Computed values

With EAM (force field), we obtain for Co4Ni5 [I4/mmm] a lowest optical phonon frequency at Γ (imaginary shown as negative) of 170.9 cm-1.
With r²SCAN+rVV10, we obtain for ScAl3C3(0001) (P63/mmc) on top of ZrSe2(0001) (P-3m1) an interfacial work of separation of 1.38 J/m² and a shortest interatomic distance across the interface of 2.85 angstrom.
With DFT-LDA, we obtain for La4B6O15 [C2/c] a crystallographic density Dx of 5.56 g/cm3 and an energy above the convex hull of competing phases of -4 meV/atom.
Calculations on CaSn3Te4 [Cmmm] with r²SCAN+rVV10 yield a principal EFG component Vzz at the Ca site of -0.055 ×10²¹ V/m², an asymmetry parameter η of the Ca EFG tensor of 0.12, an unsigned quadrupole coupling constant (QCC) of Ca of 0.054 MHz and a Ca NQR frequency ν_NQR (highest line) of 0.012 MHz.
With r²SCAN+rVV10, we obtain for BaPd2Bi2 [P4/nmm] a plasma frequency of 4.02 eV, a r.m.s. Fermi speed of 5.27 ×10⁵ m/s, a resistivity–mean free path product (ρλ) of 18.1 ×10⁻¹⁶ Ω m², a smallest principal plasma frequency of 1.77 eV, a ħω_p (max) of 4.76 eV and a figure of merit ρλ along the optimal transport axis of 13.2 ×10⁻¹⁶ Ω m².
With r²SCAN+rVV10, we obtain for Ta3NbS8 [R-3m] a 5d-projected local density of states at the Fermi level per eV per tantalum atom of 0.97, a 4d-projected local density of states at the Fermi level per eV per niobium atom of 1.30 and a 3p-projected local density of states at the Fermi level per eV per sulfur atom of 0.19.
Calculations on BiFe(AsO4)2 [I-4m2] with r²SCAN+U yield a critical temperature for antiferromagnetic order of 28 K, a mean-field ordering temperature of 47 K, a paramagnetic Curie temperature θp of -40 K, a bandwidth of spin-wave excitations of 5.0 meV, a speed of the fastest magnons of 3.5 km s⁻¹ and a spin-wave velocity along the slowest direction of 0.84 km s⁻¹.
Calculations on IrPdGe4 [P4/mmm] (lattice fixed to that of IrNiGe4) with HSE06 hybrid DFT (remark: without LO-TO splitting) yield a top zone-centre optical mode of 256 cm-1.
Calculations on HgTaSe2 [P-6m2] with r²SCAN+rVV10, with independent particles yield an extinction coefficient k of the film at 193 nm of 2.10, a Re(ñ) of the film at 193 nm of 1.88 and an absorber thickness for OD = 3 at λ = 193 nm of 51 nm.
Calculations on Cu6TiMoSe8 [P-42m] with r2SCAN meta-GGA yield an elastic stiffness C11 of 79.1 GPa, an elastic stiffness C12 of 18.7 GPa, an elastic stiffness C13 of 17.9 GPa, an elastic stiffness C33 of 81.3 GPa, an elastic stiffness C44 of 19.5 GPa and an elastic stiffness C66 of 21.3 GPa.
With r2SCAN meta-GGA, we obtain for YAg4In [F-43m] an elastic stiffness C11 of 134 GPa, an elastic stiffness C12 of 71.1 GPa and an elastic stiffness C44 of 47.5 GPa.
Calculations on Tl2InVBr6 [P-1] with r²SCAN+U+rVV10 yield a V-site μ_spin magnitude (incl. SOC) of 1.88 μ_B.